Calculated properties

Task: estimate the r2SCAN+U result for the lanthanum tungsten oxide La3WO7 in P21/m, no. 11.
Answer: net magnetic moment 0.00 μB/formula unit

Task: estimate the r²SCAN result for intermetallic CaZnIn in P63/mmc, no. 194.
Answer: net magnetic moment 0.00 μB/formula unit

Task: estimate the PBEsol result for the iron nickel telluride FeNi2Te3 in R-3c, no. 167.
Answer: net magnetic moment 0.49 μB/formula unit

Task: estimate the r2SCAN+rVV10 result for C10H14B2Cl4CuN2O4 in P-1, no. 2.
Answer: net magnetic moment 1.00 μB/formula unit

Task: estimate the HSE06+D3 result for Mg3SbP in P63cm, no. 185.
Answer: net magnetic moment 0.00 μB/formula unit

Q: What does r²SCAN give for intermetallic Sc5Mg4Co2 in Pbam, no. 55?
A: The net magnetic moment is 0.00 μB/formula unit.

Task: estimate the r²SCAN result for ZrAuAl in Pnma.
Answer: net magnetic moment 0.53 μB/formula unit

Task: estimate the r²SCAN result for AuPt4IrNi26Ge30BSb in Pm, no. 6.
Answer: net magnetic moment 0.00 μB/formula unit

Q: What does r2SCAN+rVV10 give for Pt2V2SSe7 in P3m1, no. 156 (remark: another spin order may be lower)?
A: The net magnetic moment is 2.60 μB/formula unit.

Q: What does LDA give for InFeNAs in R3m (remark: another spin order may be lower)?
A: The net magnetic moment is 0.63 μB/formula unit.

Task: estimate the r2SCAN+D4 result for NbTeSe in C2/m, no. 12.
Answer: net magnetic moment 0.00 μB/formula unit

Q: What does PBEsol give for Ni8Pd2Co4FeMn in Fmmm, no. 69 (remark: another spin order may be lower)?
A: The net magnetic moment is 17.91 μB/formula unit.

Task: estimate the r²SCAN result for intermetallic VNi in Pm-3m, no. 221 (remark: another spin order may be lower).
Answer: net magnetic moment 2.41 μB/formula unit

Task: estimate the r²SCAN result for the yttrium magnesium chromium sulfide Y3Mg2CrS8 in R-3m, no. 166.
Answer: net magnetic moment 0.00 μB/formula unit

Task: estimate the r²SCAN result for Mn2GaAlGe2 in P4mm (remark: another spin order may be lower).
Answer: net magnetic moment 4.62 μB/formula unit

Task: estimate the r²SCAN result for the tantalum manganese iron arsenide Ta3Mn2Fe2As in P4mm, no. 99.
Answer: net magnetic moment 1.80 μB/formula unit

Q: What does TPSS give for Ti3Cr3C2N4 in P3m1 (remark: doubtful; another spin order may be lower)?
A: The net magnetic moment is 6.69 μB/formula unit.

Task: estimate the r2SCAN+rVV10 result for FeC2N2Se2 in C2/m (remark: not the ground state).
Answer: net magnetic moment 4.00 μB/formula unit

Q: What does r²SCAN give for the dysprosium tantalum germanide Dy2Ta3Ge4 in P21/c, no. 14 (remark: 4f moments left out)?
A: The net magnetic moment is 0.00 μB/formula unit.

Task: estimate the r²SCAN result for PN2H in P212121.
Answer: net magnetic moment 0.00 μB/formula unit

Task: estimate the PBEsol result for intermetallic Fe2Ga in I4/mcm, no. 140.
Answer: net magnetic moment 4.55 μB/formula unit

Task: estimate the r2SCAN+rVV10 result for Ce2SiI2 in P-3m1, no. 164.
Answer: net magnetic moment 0.00 μB/formula unit

Q: What does HSE06 give for PbZnB2O6 in R-3, no. 148?
A: The net magnetic moment is 0.00 μB/formula unit.

Task: estimate the rMS-RPBEl result for intermetallic Ta2Co7 in C2/m, no. 12 (remark: another spin order may be lower).
Answer: net magnetic moment 7.93 μB/formula unit